Computed values

crystal  symmetry  case  theory  result
Ti₆CoPt  I4/mmm  +1% (001) biaxial strain  PBEsol  calculated band gap 0.00 eV
CaEu₂AsCl₃  P4/mmm  -  HSE06  calculated band gap 0.88 eV
B₆P (boron subphosphide)  R3̄m  -  SCAN  V/N 8.7 Å^3/atom
Mg3ZnSn2Si2O12  P1  -  PBEsol  E_f -2.32 eV atom⁻¹